DFT results

Crystal & Symmetry & Case & lab value & Method & Remark & Surface energy [J/m2] \\
\hline
cubic zirconium(IV) carbide (100) surface & - & - & ZrC (Fm-3m): mean surface energy = 0.9 J/m² & r2SCAN & - & 1.71 \\
BaLaAgTe$_2$S (100) surface & Cmcm, no. 63 & terminated by BaLaAgTe$_2$S over BaLaAgTe$_2$S & - & r2SCAN+rVV10 & - & 0.79 \\
Ba$_6$PtRu$_2$O$_{12}$Cl$_2$ (01-11) surface & P-3m1, no. 164 & terminated by O over Ba and BaO$_2$Cl & - & r2SCAN & - & 0.56 \\
zircon lutetium vanadate (110) surface & - & terminated by 2 O over LuV & - & r2SCAN & - & 0.96 \\
Sc3Os4Sn & Im-3m & (110) surface & - & r2SCAN & - & 1.96 \\
BaPtAuBi2 & P21/m & (010) surface, 9.8 Å film & - & HSE06 & doubtful: it includes the strain energy of another functional's geometry & 0.57 \\
MgS (magnesium monosulfide) & P4$_2$/mnm, no. 136 & (100) face, 10.2-Å-thick slab & - & PBEsol & - & 0.43 \\
Ruddlesden-Popper Sr$_3$Fe$_2$O$_6$ (101) surface & I4/mmm, no. 139 & terminated by FeO over O & - & r2SCAN+U & - & 0.91 \\
SrCaGe (10-10) surface & P-62m, no. 189 & 20.8-Å-thick slab & - & r2SCAN & - & 0.72 \\
U2SbN2 & P-3m1 & (11-20) surface, 3.8 Å film & - & HSE06 & doubtful: it includes the strain energy of another functional's geometry & 0.92 \\
Ca4TiN4 & P-1 & (011) surface & - & r2SCAN+rVV10 & - & 1.32 \\
Ni$_6$Zn$_2$C (101) surface & P4/mmm, no. 123 & - & - & r2SCAN & - & 2.23 \\
SrCo$_2$Ga$_3$Al$_6$ (11-21) surface & P6/mmm, no. 191 & spin polarization neglected & - & r2SCAN & - & 1.32 \\
Zr$_4$BN$_2$ (023) surface & Cmcm, no. 63 & - & - & r2SCAN & - & 1.99 \\
CaLaAlTiO$_6$ (010) surface & Pc, no. 7 & - & - & r2SCAN & - & 1.44 \\
YPt2Cu2 & I4/mmm & (100) surface, 3.7 Å film & - & HSE12s & doubtful: it includes the strain energy of another functional's geometry & 1.39 \\
Zr3C2Sb & P63/mmc & (0001) surface & - & r2SCAN & - & 1.49 \\
Sc$_2$TiPt$_3$ (103) surface & P4/mmm, no. 123 & - & - & PBEsol & - & 1.42 \\
LaPm$_2$Si$_4$ (110) surface & Immm, no. 71 & - & - & r2SCAN & - & 1.04 \\
TaNbC2 & I41/amd & (001) surface, 6.7 Å film & - & PBEsol & - & 1.77 \\
Ga2Ti5N3 & R-3m & (01-18) surface & - & r2SCAN & - & 1.99 \\
Ag2SiSe3 & P21/c & (001) surface & - & r2SCAN & - & 0.18 \\
Sb$_4$As$_2$Te$_3$ (0001) surface & R-3m, no. 166 & - & - & r2SCAN+D4 & - & 0.17 \\
Pt$_4$IrSe$_4$ (30-4) surface & P2$_1$/c, no. 14 & - & - & r2SCAN & perhaps lowered by a distortion & 0.73 \\
HfTaNb$_{14}$ (110) surface & Cmmm, no. 65 & - & - & r2SCAN & - & 2.48 \\
Sc$_4$C$_2$As (130) surface & Cmcm, no. 63 & terminated by As over Sc & - & r2SCAN & - & 1.13 \\
MnFeNi$_2$B$_4$ (110) surface & Pmm2, no. 25 & - & - & r2SCAN & - & 2.12 \\
CdIn2GeN4 & I-42m & (001) surface & - & r2SCAN+rVV10 & may be polar & 2.01 \\
Cu2CdGeTe2S2 & C2 & (100) surface, another cut & - & r2SCAN & may be polar & 0.77 \\
Mn$_2$GeO$_4$ (manganese(II) orthogermanate) & Pnma, no. 62 & (100) face, terminated by Mn over 2 O & - & r2SCAN+U & - & 0.81 \\
Ta4Al5 & I4/mmm & (110) surface, 12.5 Å film & - & r2SCAN+SOC & - & 2.55 \\
Y3CuSiS7 & P63 & (11-20) surface, ending in Y (out of YS) over Y, S (out of YS) and S & - & r2SCAN & - & 0.97 \\